Simulation summary

Pd2Si [P-62m]; DFT-PBEsol; computed E_g: 0.00 eV [experiment: band gap = 0 eV (a metal, no gap)]
GaAlN2 [P4/mmm], pressure: 20 GPa; HSE06@PBE; computed E_g: 2.93 eV
Sr(SCN)2 [C2/m]; DFT-HSE06; computed E_g: 4.38 eV
ZrSnS4 [P2/m], 2D sheet, 3-layer stack; DFT-HSE06; computed E_g: 0.96 eV